r2SCAN+rVV10 run on RbNa2ScI6 in R3 finished: volume of the conventional unit cell (hexagonal axes) = 1194 Å³, number of atoms in the cell = 30
DFT-r2SCAN run on U2Pt2Sn in P4/mbm (remark: doubtful) finished: volume of the unit cell (10 atoms) = 226.3 Å³
DFT-r2SCAN run on TaAl2 in I4_1/amd finished: unit cell volume (Z = 8) = 382.3 Å³
r2SCAN+rVV10 run on ScIn3S6 in P2_1/m finished: unit cell volume = 463.2 Å³, number of atoms in the cell = 20, volume per atom = 23.16 Å³
rMS-RPBEl run on KBaSeI in P4/mmm finished: volume of the conventional unit cell = 168.9 Å³, number of atoms in the cell = 4
PET-OMat-S (machine-learned potential) run on Fe7Ga3 in C2/m finished: unit cell volume (Z = 2) = 247.0 Å³
MACE-MPA-0+D3(BJ) (machine-learned potential) run on Pb3ZrTi2O9 in Cmmm finished: unit cell volume = 394.6 Å³, number of atoms in the cell = 30, volume per atom = 13.15 Å³
rVV10 run on Zr3TiP2Te4 in Pm finished: cell volume = 250.0 Å³, number of formula units Z = 1
DFT-r2SCAN run on Sc2Ni in I4/mmm finished: volume of the unit cell (6 atoms) = 114.5 Å³
DFT-r2SCAN run on barium disulfide in C2/c finished: conventional cell volume = 357.7 Å³, number of formula units Z = 4
DFT-r2SCAN run on Mg2SnGeAs4 in I-4 finished: volume of the unit cell = 418.3 Å³, number of formula units Z = 2, volume per atom = 26.15 Å³
DFT-r2SCAN run on TaNb4Mo5 in P4/mmm finished: cell volume = 166.5 Å³, number of formula units Z = 1